First-principles data

Crystal, Space group, System, Functional, Remark, E_surf [J m-2]
Pt2SbSn3(221) slab, "Pn-3m, no. 224", -, r2SCAN, -, 0.49
O4WZr(010) slab, "P2/c, no. 13", -, r2SCAN, -, 1.29
C6N4(11-1) slab, "P21/c, no. 14", -, r²SCAN+D4, -, 0.14
C14 Al2Hf(10-13) slab, "P63/mmc, no. 194", -, r2SCAN, -, 1.87
Ag2Al7CaSr2(0001) slab, "R-3m, no. 166", "terminated by a half-occupied layer of Al, with Sr beneath", r2SCAN, -, 0.76
GeF4, I-43m, (321) surface, r2SCAN, -, 0.07
RuV2(101) slab, "I4/mmm, no. 139", -, r2SCAN, -, 3.18
Fe4MnTi(331) slab, "F-43m, no. 216", -, r2SCAN, -, 2.47
CrLa2S6Sc(001) slab, "P21/c, no. 14", "terminated by a half-occupied layer of La2S2, with 2 S, ScCr, 2 S and La2S2 beneath", r2SCAN, -, 1.13
O6RhSc3(110) slab, "Ia-3, no. 206", -, r²SCAN+rVV10, -, 1.80
H3Pd4(0001) slab, "R-3m, no. 166", -, r²SCAN+rVV10, -, 0.93
LiGdGeSiN4, I-4, (101) surface, r2SCAN, may be polar, 1.80
CuK2Se4V(013) slab, "Fddd, no. 70", -, r²SCAN+rVV10, -, 0.28
AgLaO2(11-20) slab, "P63/mmc, no. 194", "AgLaO2-terminated, with AgLaO2 beneath", r2SCAN, -, 0.78
C5N4(121) slab, "I-4, no. 82", -, r2SCAN, may be polar, 2.47
Cd3GeLi2S2SeTe3(011) slab, "P1, no. 1", -, r²SCAN+rVV10, -, 0.45